First-principles data

Formula & Space group & Functional & Result \\
\hline
Sb$_2$SeS$_2$ & R-3m & r2SCAN+rVV10 & cell volume (hexagonal axes, 15 atoms) 379.8 Å³ \\
tetragonal scheelite BiVO4 & I41/a & HSE06 & cell volume 303.7 Å³; number of formula units Z 4 \\
wurtzite ZnS & - & PBE0 & cell volume (Z = 2) 79.62 Å³; volume per atom 19.91 Å³ \\
Rb$_2$KNbO$_8$ & I-42m & r2SCAN & cell volume 385.2 Å³; number of formula units Z 2 \\
AuGaTe$_2$ & I-42d & LAK & cell volume 509.9 Å³; number of atoms in the cell 16 \\
TiAu$_4$ & I4/m & HSE06 & cell volume (Z = 2) 169.0 Å³ \\
InH$_2$F & P4/mmm & PBE & cell volume (4 atoms) 62.62 Å³ \\
hexagonal La$_2$O$_3$ & P-3m1 & MACE-MPA-0 (machine-learned potential) & cell volume 82.57 Å³; number of atoms in the cell 5 \\